Calculated properties

Cs₄RbH₅ (R3̄m) was studied in r2SCAN+rVV10, where its main component V_zz of the EFG tensor at Rb equals 2.51 ×10²¹ V/m², its asymmetry parameter η of the Rb EFG tensor equals 0.00, its Rb quadrupolar coupling magnitude equals 8.10 MHz and its highest zero-field quadrupole resonance frequency of the Rb nuclei equals 4.05 MHz.